{"formula": "Sb2S3", "sg": "R-3m", "xc": "HSE06 with spin–orbit coupling", "undoped electrical conductivity over relaxation time at 600 K [×10¹⁸ per Ω m s]": 0.0051, "undoped electrical conductivity over relaxation time at 900 K [×10¹⁸ per Ω m s]": 0.10}
{"formula": "Al6Ge5", "sg": "R-3c, #167", "xc": "r2SCAN with spin–orbit coupling", "remark": "The undoped crystal's own electrons and holes change the coefficient by 10 μV/K or more up to 10¹⁸ per cm³ at 600 K and up to 10¹⁹ at 900 K, and the second set's often at heavier doping and lower temperature too. Those values, of which some even have their sign reversed, hang on the gap, and on giving electrons and holes the same relaxation time. r2SCAN usually makes a gap too narrow. HSE06 gives these bands a gap of 0.78 eV", "intrinsic σ/τ along the a axis at 300 K [×10¹⁸ per Ω m s]": 2.5e-05, "intrinsic σ/τ along the a axis at 600 K [×10¹⁸ per Ω m s]": 0.033, "intrinsic σ/τ along the a axis at 900 K [×10¹⁸ per Ω m s]": 0.46, "intrinsic σ/τ along c at 300 K [×10¹⁸ per Ω m s]": 1.3e-05, "intrinsic σ/τ along c at 600 K [×10¹⁸ per Ω m s]": 0.017, "intrinsic σ/τ along c at 900 K [×10¹⁸ per Ω m s]": 0.28}
{"formula": "DyCuSn", "sg": "P63mc", "xc": "r2SCAN with spin–orbit coupling", "remark": "The undoped crystal's own electrons and holes change the coefficient by 10 μV/K or more up to 10²⁰ per cm³ at 300 K, up to 10²⁰ at 600 K and up to 10²¹ at 900 K, and the second set's often at heavier doping and lower temperature too. Those values, of which some even have their sign reversed, hang on the overlap, and on giving electrons and holes the same relaxation time. r2SCAN can close a real gap. In the DFT code and without spin-orbit coupling, HSE06 gives these bands no gap", "intrinsic σ/τ along the a axis at 300 K [×10¹⁸ per Ω m s]": 100, "intrinsic σ/τ along the a axis at 600 K [×10¹⁸ per Ω m s]": 100, "intrinsic σ/τ along the a axis at 900 K [×10¹⁸ per Ω m s]": 100, "intrinsic σ/τ along c at 300 K [×10¹⁸ per Ω m s]": 36, "intrinsic σ/τ along c at 600 K [×10¹⁸ per Ω m s]": 37, "intrinsic σ/τ along c at 900 K [×10¹⁸ per Ω m s]": 39}
{"formula": "CuAl3P2Se2", "sg": "P-4m2, #115", "xc": "HSE06 with spin–orbit coupling", "undoped electrical conductivity over relaxation time at 900 K [×10¹⁸ per Ω m s]": 0.00011}
{"formula": "ScAlSe3", "sg": "Ama2, #40", "xc": "r2SCAN with spin–orbit coupling", "intrinsic σ/τ along the a axis at 900 K [×10¹⁸ per Ω m s]": 0.00035, "σ_b/τ (undoped, 900 K) [×10¹⁸ per Ω m s]": 1.5e-05, "intrinsic σ/τ along c at 900 K [×10¹⁸ per Ω m s]": 9.3e-05}
{"formula": "Ca3GeN3", "sg": "R-3, #148", "xc": "HSE06 with spin–orbit coupling", "undoped electrical conductivity over relaxation time at 900 K [×10¹⁸ per Ω m s]": 0.0039}
{"formula": "ZrTe5", "sg": "Cmcm, #63", "xc": "HSE06 with spin–orbit coupling", "intrinsic σ/τ along c at 300 K [×10¹⁸ per Ω m s]": 0.58, "intrinsic σ/τ along c at 600 K [×10¹⁸ per Ω m s]": 4.2, "intrinsic σ/τ along c at 900 K [×10¹⁸ per Ω m s]": 12}
{"formula": "Hg2SnSiP4", "sg": "I-4, #82", "xc": "r2SCAN with spin–orbit coupling", "remark": "The undoped crystal's own electrons and holes change the coefficient by 10 μV/K or more up to 10¹⁸ per cm³ at 900 K, and the second set's often at heavier doping and lower temperature too. Those values hang on the gap, and on giving electrons and holes the same relaxation time. r2SCAN usually makes a gap too narrow. HSE06 gives these bands a gap of 1.17 eV", "undoped electrical conductivity over relaxation time at 600 K [×10¹⁸ per Ω m s]": 0.0024, "undoped electrical conductivity over relaxation time at 900 K [×10¹⁸ per Ω m s]": 0.057}
{"formula": "BaSrAuP", "sg": "F-43m, #216", "xc": "HSE06 with spin–orbit coupling", "undoped electrical conductivity over relaxation time at 600 K [×10¹⁸ per Ω m s]": 0.0035, "undoped electrical conductivity over relaxation time at 900 K [×10¹⁸ per Ω m s]": 0.12}
{"formula": "AsSe2", "sg": "C2/m, #12", "xc": "r2SCAN with spin–orbit coupling", "remark": "The undoped crystal's own electrons and holes change the coefficient by 10 μV/K or more up to 10¹⁹ per cm³ at 900 K, and the second set's often at heavier doping and lower temperature too. Those values hang on the gap, and on giving electrons and holes the same relaxation time. r2SCAN usually makes a gap too narrow. HSE06 gives these bands a gap of 1.06 eV", "undoped electrical conductivity over relaxation time at 600 K [×10¹⁸ per Ω m s]": 0.012, "undoped electrical conductivity over relaxation time at 900 K [×10¹⁸ per Ω m s]": 0.21}
{"formula": "Bi2Te2S", "sg": "P21/m, #11", "xc": "HSE06 with spin–orbit coupling", "electrical conductivity divided by relaxation time (undoped, third-best conducting axis, 300 K) [×10¹⁸ per Ω m s]": 0.048, "electrical conductivity divided by relaxation time (undoped, third-best conducting axis, 600 K) [×10¹⁸ per Ω m s]": 0.64, "electrical conductivity divided by relaxation time (undoped, third-best conducting axis, 900 K) [×10¹⁸ per Ω m s]": 1.7}
{"formula": "K5Te3", "sg": "I4/m, #87", "xc": "r2SCAN with spin–orbit coupling", "remark": "The undoped crystal's own electrons and holes change the coefficient by 10 μV/K or more up to 10¹⁹ per cm³ at 300 K, up to 10²¹ at 600 K and up to 10²¹ at 900 K, and the second set's often at heavier doping and lower temperature too. Those values, of which some even have their sign reversed, hang on the gap, and on giving electrons and holes the same relaxation time. r2SCAN usually makes a gap too narrow. HSE06 gives these bands a gap of 0.75 eV; The holes are so heavy that they may hop rather than move in bands, which the calculation assumes", "undoped electrical conductivity over relaxation time at 300 K [×10¹⁸ per Ω m s]": 0.060, "undoped electrical conductivity over relaxation time at 600 K [×10¹⁸ per Ω m s]": 2.4, "undoped electrical conductivity over relaxation time at 900 K [×10¹⁸ per Ω m s]": 8.5}